Simulation summary

tetragonal CdSb$_{2}$Si (space group I$\bar{4}$2d) (start: r²SCAN, carriers: holes) was studied in G₀W₀@r²SCAN, with spin-orbit coupling where it matters, at 300 K, where its p-type DOS effective mass m$_{d}$* at the G₀W₀ level equals 0.22 m_e.
orthorhombic silver oxide (Ag$_{2}$O$_{3}$) (space group Fdd2) (start: r²SCAN, carriers: holes) was studied in G₀W₀@r²SCAN, with spin-orbit coupling where it matters, at 300 K, where its p-type DOS effective mass m$_{d}$* at the G₀W₀ level equals 6.92 m_e.